DFT results

Zn3S2Se in I-4m2; DFT-r2SCAN; cell volume 246.8 Å³; number of atoms in the cell 12
CuSbS2O8 in No. 6; DFT-PBE; unit cell volume (12 atoms) 168.2 Å³; volume per atom 14.02 Å³
TlBaPaS4 in I4mm; r2SCAN+rVV10; cell volume V (14 atoms) 427.6 Å³; volume per atom 30.54 Å³
Sc2CoIn in No. 65; DFT-r2SCAN (remark: doubtful: it relaxed to a cell whose proportions differ from the given one's by over 8%); cell volume (8 atoms) 152.8 Å³
Heusler ScPd2In in Fm-3m; LAK; volume of the conventional unit cell (Z = 4) 297.1 Å³
PbFCl-type NpOCl; DFT-r2SCAN; cell volume V 111.1 Å³; number of atoms in the cell 6; volume per atom 18.51 Å³
Y2NbRu3 in No. 194; DFT-r2SCAN; unit cell volume 222.8 Å³; number of formula units Z 2
ScAu2Si in No. 63; DFT-r2SCAN; volume of the unit cell 280.3 Å³; number of formula units Z 4; volume per atom 17.52 Å³
WPd6Au2 in No. 12; DFT-HSE06; unit cell volume (18 atoms) 276.7 Å³; volume per atom 15.37 Å³
Ba4Zn6TlInSn8 in I-42m; DFT-PBEsol; unit-cell volume (40 atoms) 1047 Å³
Sn in Fm-3m; DFT-PBEsol; cell volume (4 atoms) 106.4 Å³
CdFeF4 in No. 65; r2SCAN+U; cell volume V 164.3 Å³; number of atoms in the cell 12
cobalt aluminide in No. 59; MACE-MPA-0 (machine-learned potential); cell volume (4 atoms) 49.31 Å³; volume per atom 12.33 Å³
CaAgSn2Te4 in P4/mmm; r2SCAN+rVV10; conventional cell volume (8 atoms) 238.5 Å³
PdAs2 in C2/c; DFT (LDA); cell volume (Z = 4) 226.9 Å³
PtInSe3 in No. 164; rev-vdW-DF2; cell volume (10 atoms) 239.4 Å³